First-principles data

Y in place of Mo at the interface of MoSi2(110) on Si(001), 1.12×10¹⁴ per cm² / HSE06 (remark: another sort of site lies lower; an idealized interface; the same calculation in r2SCAN failed its lab check) / interfacial segregation energy relative to bulk MoSi2: -2.77 eV / electron Schottky barrier height shift, doped minus undoped: -0.21 eV
Y3MnGa3Ge2 in P-62m / r²SCAN / electric field gradient (EFG) V_zz at yttrium nuclei: -3.27 ×10²¹ V/m² / (V_xx − V_yy)/V_zz at the Y site: 0.79 / electric field gradient (EFG) V_zz at manganese nuclei: -1.63 ×10²¹ V/m² / (V_xx − V_yy)/V_zz at the Mn site: 0.00 / Mn quadrupolar coupling constant C_Q (absolute value): 13.0 MHz / highest-frequency Mn NQR line: 3.90 MHz
silver metaborate in Cc, O-site vacancy, 4a site (0.26, 0.14, 0.73), in equilibrium with the host's decomposition products / r2SCAN with HSE06 band edges (remark: further charges may be stable) / defect formation energy at mid-gap: 3.45 eV
Sr2Mg2Ga in C2/c / r²SCAN / Bader volume averaged over Sr sites: 24.5 Å³ / Bader volume averaged over Mg sites: 25.4 Å³ / Bader volume averaged over Ga sites: 55.1 Å³
β-Mo2N(001)/tetragonal SrTiN2(001) stack / r2SCAN+rVV10 / minimum distance across the interface d_min: 2.28 Å / interface dipole Δ: 2.31 eV
C18H20MnN4O6S2 in P-1 / r2SCAN+rVV10 / Pugh's ratio B/G: 2.69 / speed of longitudinal sound waves: 4.52 km s⁻¹ / transverse sound velocity: 2.25 km s⁻¹ / Debye velocity: 2.53 km s⁻¹ / Debye temperature (Θ_D): 350 K / κ_min: 1.1 W/(m·K)
Ag3P11 in Cm, (20-1) slab, outermost layer P, subsurface Ag, from the bulk band edges / HSE06 / surface electron affinity: 3.80 eV
Cu6TiTaS8 in P-4m2 / r²SCAN / calculated band gap with SOC: 0.00 eV